Computed values

[HSE12s+SOC] PdTl6 (space group P4/mmm): volume of the unit cell (Z = 1) = 192.7 Å³
[GGA-PBEsol] KBe₄As₃ (space group No. 123): volume of the unit cell (8 atoms) = 136.6 Å³
[GGA-PBEsol] PdCuAl₂ (space group No. 225): volume of the unit cell = 216.5 Å³, number of atoms in the cell = 16
[GFN1-xTB (tight binding)] SiGe3 (space group Cm): volume of the unit cell = 393.8 Å³, number of formula units Z = 4
[GGA-PBEsol] BeCu₂SnTe₄ (space group No. 121): volume of the unit cell (Z = 2) = 421.3 Å³
[r²SCAN] orthorhombic Ca2Si (space group Pnma): volume of the unit cell (Z = 4) = 330.5 Å³
[GGA-PBE] sodium tantalate (space group No. 38): volume of the unit cell (Z = 2) = 126.3 Å³
[r²SCAN] Sc3CoIn2 (space group P4/mmm): volume of the unit cell (6 atoms) = 120.9 Å³
[r2SCAN+rVV10] KTaTe₂ (space group No. 194): volume of the unit cell (8 atoms) = 220.2 Å³, volume per atom = 27.53 Å³
[r2SCANh] LiAlSiS₄ (space group No. 16): volume of the unit cell = 430.1 Å³, number of atoms in the cell = 21
[DFT-LDA] ordered Al₀.₅Ga₀.₅N (space group No. 51): volume of the unit cell (8 atoms) = 117.9 Å³
[r²SCAN] Pa₂W₂O₁₁ (space group No. 35): volume of the unit cell = 699.6 Å³, number of atoms in the cell = 30
[r²SCAN] SrCoC (space group P21/c): volume of the unit cell (12 atoms) = 191.9 Å³
[r²SCAN] Sc₃TaO₇ (space group No. 20): volume of the unit cell = 512.4 Å³, number of atoms in the cell = 44, volume per atom = 11.65 Å³
[DFT-LDA] KAgO (space group No. 139): volume of the unit cell = 489.2 Å³, number of atoms in the cell = 24, volume per atom = 20.38 Å³
[rSCAN] Mg₂Zn₂S₃Se (space group No. 38): volume of the unit cell = 348.8 Å³, number of formula units Z = 2
[GGA-PBEsol] W₇Co₆ (space group No. 166): volume of the unit cell (hexagonal axes, Z = 3) = 502.2 Å³
[HSE] silicon (space group No. 136): volume of the unit cell (12 atoms) = 274.5 Å³, volume per atom = 22.88 Å³
[r2SCAN+rVV10] Ca₃GeSe₄ (space group No. 123): volume of the unit cell (Z = 1) = 199.6 Å³
[GGA-PBEsol] Cs2HgF6 (space group Fm-3m): volume of the unit cell = 740.1 Å³, number of atoms in the cell = 36
[GGA-PBE] Na3TaO4 (space group P2/c): volume of the unit cell = 200.8 Å³, number of formula units Z = 2
[r²SCAN] CsZnRuF6 (space group Imma): volume of the unit cell (36 atoms) = 577.4 Å³
[r²SCAN] In2Al2N3Sb (space group Cm): volume of the unit cell = 273.3 Å³, number of atoms in the cell = 16
[MS0] BaZrN2 (space group P4/nmm): volume of the unit cell = 145.6 Å³, number of atoms in the cell = 8, volume per atom = 18.20 Å³